First-principles data

compound; symmetry; theory; cell volume V [Å³]; number of formula units Z
Sn4Cd4S4TeSe3; Fmm2; MACE-MPA-0 (machine-learned potential); 1610; 4